Computed values

1T-palladium diselenide (PdSe2) (P-3m1, #164), -1% [1-100] uniaxial strain by PBEsol+DMFT → electronic specific heat coefficient 3.105 mJ/(mol K²)
ε-tricobalt nitride (Co3N) by PBEsol+DMFT → electronic specific heat coefficient 41.96 mJ/(mol K²)
Hf3V2S10 (C2/m) by PBEsol+DMFT → electronic specific heat coefficient 47.05 mJ/(mol K²)
tantalum molybdenum silicide (TaMoSi), (010)-cut slab, ~12 Å thick ({100} of the parent tetragonal lattice), outermost Ta replaced by V by PBEsol+DMFT → electronic specific heat coefficient 8.739 mJ/(mol K²)
ordered CoAl₀.₅Ga₁.₅ (Pn-3m, #224) by PBEsol+DMFT → electronic specific heat coefficient 6.624 mJ/(mol K²)
nickel monotelluride (NiTe) (Cmcm, #63), same cell size and shape as PtTe by PBEsol+DMFT → electronic specific heat coefficient 5.932 mJ/(mol K²)
Hf2IrCo2, (100) film, about 10 Å thick (on the ordered crystal's own axes), with Ru for the outermost Co by PBEsol+DMFT → electronic specific heat coefficient 17.870 mJ/(mol K²)
CrVMoTaC₂ (P4mm, #99) by PBEsol+DMFT → electronic specific heat coefficient 8.880 mJ/(mol K²)
Co₃IrGa₄ intermetallic (Pmmm, #47) by PBEsol+DMFT → electronic specific heat coefficient 19.960 mJ/(mol K²)
tantalum nickel iridium phosphide (Ta₂NiIrP₂) (Pmn2₁, #31), 2/2 superlattice by PBEsol+DMFT → electronic specific heat coefficient 6.540 mJ/(mol K²)
γ-Ti3O5 (C2/c), -3.6% uniaxial strain along [100], other dimensions held by PBEsol+DMFT → electronic specific heat coefficient 12.328 mJ/(mol K²)
GaAuCu₂Se₂S₂ (P-42m, #111), 2/2 superlattice by PBEsol+DMFT → electronic specific heat coefficient 11.096 mJ/(mol K²)